Calculated properties

ScSeBr (space group Pmmn, No. 59); r2SCAN+rVV10; layer thickness between outermost nuclei 5.82 Å; layer spacing in the crystal 7.82 Å; shortest contact between layers 3.87 Å
GaS (space group R-3m, No. 166); r2SCAN+rVV10; layer thickness between outermost nuclei 4.57 Å; layer strain when freed 0.0 %; layer spacing in the crystal 7.75 Å; shortest contact between layers 3.80 Å
TaSe2 (space group R3m, No. 160), layer: kind 2 of 2; r2SCAN+rVV10; layer thickness between outermost nuclei 3.33 Å; layer strain when freed -0.3 %; layer spacing in the crystal 6.36 Å; shortest contact between layers 3.64 Å